Computed values

When a normal spinel In2MgO4(100) slab (outermost layer a half layer of Mg, subsurface In2O4) is calculated with r2SCAN, the E_surf is 1.24 J/m^2.
When orthorhombic AtBr2F (Cmc21, orthorhombic) is calculated with rVV10, the reciprocal of the direction-averaged inverse hole effective mass is 1.549 m_0, the Hill shear modulus is 7.35 GPa, the Young's modulus E in the Hill approximation is 19.45 GPa and the VRH Poisson's ratio is 0.323.
We ran r²SCAN+rVV10 on monoclinic AlGa2BiSe6 (C2/c, monoclinic) and found that its CBM effective mass is 0.42 m_0.
We ran GFN1-xTB (tight binding) on Sn3Ge2Si7 (P3m1) (+2% biaxial strain in the (11-20) plane) and found that its E_strain is 7.586 meV/atom and its average in-plane stress (tensile positive) is 2.410 GPa.
We ran r²SCAN+rVV10 on orthorhombic FeBa2S3 (Pnma, orthorhombic) and found that its ⟨q_Bader⟩(Ba) is 1.46 e, its ⟨q_Bader⟩(Fe) is 0.97 e and its ⟨q_Bader⟩(S) is -1.30 e.
We ran r²SCAN+U+rVV10 on In2Cr2F7 (Cmmm) and found that its net spin moment is 0.00 Bohr magnetons per atom.
We ran r²SCAN+rVV10 on monoclinic LiHSO4 (P21/c, monoclinic) and found that its pressure coefficient of the band gap dE_g/dP is 118 meV/GPa, its theoretical band gap volume deformation potential is -2.52 eV, its theoretical hydrostatic deformation potential of the lowest direct gap (dE/d ln V) is -2.91 eV and its bulk modulus B is 21.4 GPa.
We ran r²SCAN+rVV10 with HSE06 band edges on a Te interstitial (Te_{i}) in hexagonal ZnTe (P63mc, hexagonal) (Δμ at the growth limit of lowest defect ΔHf) and found that its formation energy E_f of the defect with charge +2 for a Fermi level at the top of the valence band is 2.12 eV, its formation energy E_f of the defect with charge +1 for a Fermi level at the top of the valence band is 2.15 eV, its formation energy E_f of the defect with charge 0 for a Fermi level at the top of the valence band is 2.51 eV, its formation energy E_f of the defect with charge -1 for a Fermi level at the top of the valence band is 4.83 eV and its formation energy E_f of the defect with charge -2 for a Fermi level at the top of the valence band is 6.65 eV.
When cubic In7Cd (Fm-3m, cubic) is calculated with HSE06, the enthalpy of formation is 0.01 eV atom⁻¹.
When tetragonal Ca3Sr4Ba (P4/mmm, tetragonal) is calculated with r2SCAN, the density is 2.44 g/cm3.
When an In-for-Zn substitution (InZn) in sphalerite ZnSe is calculated with r²SCAN with HSE06 band edges, the (+1/0) thermodynamic transition level above the valence band edge is 2.40 eV and the donor ionization energy (+1/0) is 0.02 eV. In the lab, ZnSe (F-43m) shows a defect level below the conduction band of 0.029 eV (for In, donor, optical) and a defect level below the conduction band of 28.2 meV (for In, donor, Zn site).
We ran r²SCAN+rVV10 on Fm-3m LiCl (100) covered by Fm-3m AcH2 (111) and found that its shortest interatomic distance across the interface is 2.03 angstrom and its interface dipole potential is 0.0368 eV.
When rhombohedral YBa31O31N (R3m, rhombohedral) is calculated with r²SCAN0, the V/N is 20.8 A^3/atom.
When Cs2KTiF6 (Fm-3m) (-1.5% biaxial strain in the (111) plane) is calculated with r2SCAN (remark: doubtful: the cells may be in different spin or electronic states, so their differences needn't come from the stated change), the average DOS within approximately ±0.2 eV of the Fermi level is 0.558 states/eV per atom and the E_strain is -7.217 meV/atom.
When orthorhombic BaN2F (Pmmn, orthorhombic) is calculated with r2SCAN, the spin polarization of the current is 100 %.
We ran r²SCAN+rVV10 on amorphous silicon oxynitride (SiO1.381N0.413) (remark: a learned potential made the glass; the cells have voids; this method failed its lab check; its conductivities tend to be low) and found that its AF thermal conductivity at 300 K is 1.00 W/(m K) and its thermal diffusivity D at T = 300 K is 0.562 mm²/s.